Calculated properties

Mg2Mo2C (P-3m1)
functional: r²SCAN-L
unit cell volume (5 atoms): 78.85 Å³

Ti2HfBi (P4/mmm)
functional: LAK
unit cell volume: 83.41 Å³
number of formula units Z: 1
volume per atom: 20.85 Å³